DFT results

Q: What does r²SCAN+rVV10 give for GeNbTe6 (C2/m)?
A: The exfoliation energy normalised by in-plane area is 22.4 meV Å⁻² and the exfoliation energy E$_{exf}$ (dispersion term omitted) is 5.66 meV Å⁻².

Task: estimate the r²SCAN+rVV10 result for F5 Te1 Tl1 (#62).
Answer: exfoliation energy normalised by in-plane area 22.6 meV Å⁻², E$_{exf}$ 45 meV per atom and single-layer ionization energy (IE) 7.70 eV

Task: estimate the r²SCAN+rVV10 result for C12H6F2N2O4Zn (Fdd2).
Answer: exfoliation energy normalised by in-plane area 18.7 meV Å⁻², E$_{exf}$ 40 meV per atom, single-layer ionization energy (IE) 6.34 eV and depth of the monolayer conduction band minimum below the vacuum level 3.00 eV

Q: What does r²SCAN+rVV10 give for HfTe5 (Cmcm)?
A: The exfoliation energy normalised by in-plane area is 16.7 meV Å⁻² and the exfoliation energy E$_{exf}$ (dispersion term omitted) is 3.6 meV Å⁻².

Task: estimate the r²SCAN+rVV10 result for Ag2 Br8 Pd1 (#12).
Answer: exfoliation energy normalised by in-plane area 10.9 meV Å⁻², E$_{exf}$ 67 meV per atom, exfoliation energy from a more stable stacking 11.4 meV Å⁻² and single-layer ionization energy (IE) 6.77 eV

Task: estimate the r²SCAN+rVV10 result for Co3 Ni1 Te8 (#166).
Answer: exfoliation energy normalised by in-plane area 32.9 meV Å⁻², E$_{exf}$ 131 meV per atom, exfoliation energy from a more stable stacking 37.4 meV Å⁻², single-layer electronic density of states at the Fermi energy 0.45 per eV per atom and single-layer work function Φ 5.13 eV

Q: What does r²SCAN+rVV10 give for CrSbS3 (P21/m)?
A: The exfoliation energy normalised by in-plane area is 17.6 meV Å⁻², the E$_{exf}$ is 42 meV per atom and the exfoliation energy from a more stable stacking is 18.2 meV Å⁻².

Task: estimate the r²SCAN+rVV10 result for leiteite ZnAs$_2$O$_4$.
Answer: exfoliation energy normalised by in-plane area 22.6 meV Å⁻²

Q: What does r²SCAN+rVV10 give for Br2 Cl2 O1 Ta1 Tl1 (#5)?
A: The exfoliation energy normalised by in-plane area is 15.0 meV Å⁻², the E$_{exf}$ is 63 meV per atom and the single-layer ionization energy (IE) is 7.16 eV.

Task: estimate the r²SCAN+rVV10 result for ordered BiTe$_{0.5}$S$_{2.5}$ (#63).
Answer: exfoliation energy normalised by in-plane area 25.0 meV Å⁻², depth of the highest occupied state below the vacuum level in an isolated layer 5.892 eV, isolated-layer net areal moment density m/A 0 μB per nm², computed ΔE (lowest direct gap − fundamental gap, free-standing 1L) 0.00 eV and computed bulk-to-monolayer band-gap widening 0.63 eV